First-principles data

Compound  Symmetry  Case  Theory  Remark  Result
Pd₇CoSi₂  I4/mmm  -  MS0  doubtful: it includes the strain energy of another functional's geometry  E_f -0.49 eV/atom
amorphous As7Sb7Te86  -  -  r²SCAN+rVV10  a learned potential made the glass  dens. 5.77 g/cm³
AlPdNi  P4/nmm  -  DFT (r2SCAN)  -  E_f -0.58 eV/atom
Ti₃Nb₂C₅  C2/m  -  DFT (r2SCAN)  -  lattice parameter a 10.31 Å; lattice parameter b 3.110 Å; unit-cell edge length c 7.610 Å
rutile MnO₂  -  -  r²SCAN+U and HSE06  -  strongest IR peak position 614 cm-1; intensity of the strongest IR band 2014 km/mol; sum of IR intensities 5024 km/mol; highest polar longitudinal optical phonon frequency 832 cm-1
InLa₃K₄O₈  R3̄m  -  hybrid DFT (HSE06)  -  computed energy gap including spin-orbit interaction 3.64 eV
Gd2TiO5  Pnma  -  DFT (r2SCAN)  -  Gd RMS displacement per axis at 298 K 0.065 Å; Ti RMS displacement per axis at 298 K 0.061 Å; O RMS displacement per axis at 298 K 0.081 Å
Mg14ZnCrO16  Pmmm  -  r²SCAN+U  -  dE_g/dP -6.3 meV/GPa; computed volume deformation potential of the band gap aV 1.05 eV; d ln μ/d ln V of the magnetic moment μ 0.05; incompressibility K 167 GPa
Au2Ga2Se3S  C2  at 600 K  DFT (r2SCAN)  -  third- to second-order force ratio F3/F2 in percent at classical thermal displacements 30; 100 × τ_4ph⁻¹/τ_total⁻¹ for heat-carrying modes 25; off-diagonal contribution to lattice thermal conductivity in percent 25
PtCuAl  Fdd2  -  DFT (r2SCAN)  -  reflectance at a wavelength of 450 nm 50 %; reflectance at a wavelength of 550 nm 52 %; reflectance at a wavelength of 633 nm 57 %; reflectance at a wavelength of 650 nm 58 %
HfSiC₂  Pmn2₁  -  DFT (r2SCAN)  -  volume 11.5 Å³ per atom
RuCoF₅  C2/c  -  r²SCAN+U  -  abs(CQ) for Ru 213 MHz; maximum ruthenium nuclear quadrupole resonance (NQR) frequency 62.5 MHz
CuPtRhS4  Imma  -  r²SCAN shifted to the HSE06 gap  -  zero-frequency electronic refractive index 3.60; ε_inf 13.0; index of refraction at 589 nm 4.46; long-wavelength Δn 0.020; optical birefringence at 589 nm 0.153; direct optical absorption onset E_onset at 1 μm⁻¹ 1.59 eV
CaP₂F₁₂  P4̄m2  -  r²SCAN+rVV10  -  mass per unit volume 2.88 g/cm³
CaLaFeWO6  P1  -  r²SCAN+U and HSE06  signs depend on the cell's orientation  piezoelectric polarisation per unit strain, e11 -0.01 C m⁻²; piezoelectric polarisation per unit strain, e12 -0.25 C m⁻²; piezoelectric polarisation per unit strain, e13 -0.16 C m⁻²; piezoelectric polarisation per unit strain, e14 -0.12 C m⁻²; piezoelectric polarisation per unit strain, e15 0.09 C m⁻²; piezoelectric polarisation per unit strain, e16 -0.04 C m⁻²
α-quartz GeO₂  -  complex formed by a substitutional P impurity at the Ge site and the O vacancy (P_Ge–V_O)  hybrid DFT (HSE06)  shallow levels aren't counted  lower limit of the stable charge-state range -1 e
BiAu₂La₅  I4/mcm  neutral Bi vacancy (V_Bi)  r²SCAN+rVV10  -  total magnetic moment difference (cell with one vacancy minus perfect cell) -1.15 μ_B
CeAgLiBr₆  P3̄1c  -  r²SCAN+rVV10  -  ΔE(VB1–VB2) 0.00 eV
Hg₂TeO₃  Pma2  electrons in the conduction band  r²SCAN with spin–orbit coupling  -  (S²σ/τ)_max at T = 300 K 10 ×10¹⁰ W/(m K² s); (S²σ/τ)_max at T = 600 K 30 ×10¹⁰ W/(m K² s); (S²σ/τ)_max at T = 900 K 50 ×10¹⁰ W/(m K² s)
PtCdPb₂O₆  Cmmm  -  DFT (r2SCAN)  -  total DOS at the Fermi energy calculated with SOC 0.14 per eV per atom
PbSnIr₂  P6̄m2  -  AM05  -  density of states N(E) averaged over approximately EF ± 0.4 eV 0.499 states/eV per atom
luzonite AlGa₃As₄  -  Ga vacancy (V_Ga)  hybrid DFT (HSE06)  -  trap level Et − Ev (2−/3−) 0.99 eV; trap depth Ec − Et (2−/3−) 0.67 eV
3R-AlCuO₂  -  ε_[112̄0] = -0.8%, uniaxial  DFT (r2SCAN)  -  strain energy Es 0.586 meV per atom; axial stress under uniaxial loading (tensile positive) -2.387 GPa
MgSnSb2  I-42d  Nb on Sn's site  r²SCAN+rVV10 with HSE06 band edges  -  trap level Et − Ev (+/0) 0.18 eV; trap depth Ec − Et (+/0) 0.85 eV; trap level Et − Ev (0/−) 0.70 eV; trap depth Ec − Et (0/−) 0.32 eV